compound, symmetry, functional, result
diamond (C), -, DFT (PBE), cell volume V 45.54 Å³; number of atoms in the cell 8
K2 Mg3 P4 Si1, C222, r2SCAN meta-GGA, cell volume V (20 atoms) 483.7 Å³
Ba2 Bi1 O6 Sb1, R-3, MACE-MPA-0 (machine-learned potential), cell volume V (hexagonal axes) 489.5 Å³; number of formula units Z 3
Br12 Hf1 Pt1 Rb4, P-3m1, SevenNet-0 (machine-learned potential), cell volume V 664.8 Å³; number of formula units Z 1
fluorite-type SnO2, -, DFT (PBEsol), cell volume V (Z = 4) 131.5 Å³
PdIrSi, P-62m, DFT-LDA, cell volume V (9 atoms) 123.2 Å³; volume per atom 13.69 Å³
Cd3 S2 Se1, P63mc, Stillinger-Weber (force field), cell volume V 309.1 Å³; number of atoms in the cell 12
Co3 Ni1 Si8, R-3m, PET-OMAD-S (machine-learned potential), "cell volume V (hexagonal axes, 36 atoms) 452.7 Å³"
Cd1 Na1 O2 Rb1, C2/m, MACE-MPA-0 (machine-learned potential), cell volume V (20 atoms) 379.0 Å³
Mn1 Pd5, Cmmm, r2SCAN meta-GGA, cell volume V (12 atoms) 179.1 Å³
Cd1 Cu4 S5, R3m, PET-MAD-S 1.6 (machine-learned potential), cell volume V (hexagonal axes) 559.0 Å³; number of formula units Z 3; volume per atom 18.63 Å³
Ga2 In1 P3, P3m1, DFT (PBEsol), cell volume V 130.8 Å³; number of atoms in the cell 6
Ca1 O8 Sr1 W2, P2, DFT-LDA, cell volume V 152.5 Å³; number of formula units Z 1
As1 S2 Sc3 Se4, Cm, HSE06+D3(BJ), cell volume V (Z = 2) 429.5 Å³
Bi1 Ni1 O3, Pm-3m, OFR2, cell volume V 53.63 Å³; number of formula units Z 1
Ca1 Ga3 Ni4, R-3m, DFT (PBEsol), cell volume V (hexagonal axes) 347.3 Å³; number of atoms in the cell 24; volume per atom 14.47 Å³
Cu3BiS4, P-43m, SOGGA11, cell volume V 164.0 Å³; number of formula units Z 1
As2 Ga3 In1 N2, R3m, r2SCAN meta-GGA, "cell volume V (hexagonal axes, 24 atoms) 428.7 Å³"
In1 Sb1 Sn1, P63mc, DFT (PBEsol), cell volume V (6 atoms) 173.3 Å³
Cl5 Sb1 Sr4, Immm, BLYP, cell volume V 705.8 Å³; number of atoms in the cell 20
Fe1 O6 Sc2 Ti1, P1, r2SCAN+U, cell volume V 111.3 Å³; number of atoms in the cell 10
Ag1 Cu2 Li1 Se4 Zr1, P-42m, SevenNet-0 (machine-learned potential), cell volume V (Z = 1) 211.9 Å³
Ir1 O6 Ru2, P-3m1, DFT (PBEsol), cell volume V (Z = 1) 83.78 Å³
Li1 O3 Ta1, Cmcm, DFT-LDA, cell volume V (Z = 4) 266.8 Å³
cubic VN, -, DFT-LDA, cell volume V (8 atoms) 66.00 Å³
B2 MgTl, -, DFT (PBEsol), cell volume V 47.29 Å³; number of formula units Z 1; volume per atom 23.65 Å³
B3 C3 K1 N2, P-6m2, r2SCAN meta-GGA, cell volume V (18 atoms) 289.4 Å³; volume per atom 16.08 Å³
perite PbBiO2Cl, -, r2SCAN+rVV10, cell volume V (Z = 4) 385.2 Å³; volume per atom 19.26 Å³
H6 Ir1 Y1, R-3m, PET-OMat-S (machine-learned potential), cell volume V (hexagonal axes) 202.5 Å³; number of formula units Z 3; volume per atom 8.436 Å³
N5 Nb1 Ta3 V1, P3m1, r2SCAN+SOC, cell volume V (Z = 1) 103.8 Å³
B2 Ca7, Pmc21, r2SCAN meta-GGA, cell volume V (72 atoms) 2411 Å³
orthorhombic NiGe, Pnma, DFT (PBE), cell volume V 110.7 Å³; number of formula units Z 4